Computed values

Formula	Space group	Functional	Result
Ir2 Pt2 Rh1	#139	r2SCAN	largest atomic moment 0.61 μB; magnetisation 0.14 T; size of the spin polarisation at Fermi level 7 %; lead of parallel spins over the best other order 5 meV per magnetic atom
Co4 Ga1 Li1 Se6	#173	r2SCAN	largest atomic moment 2.32 μB; magnetisation 0.00 T; lead of parallel spins over the best other order -127 meV per magnetic atom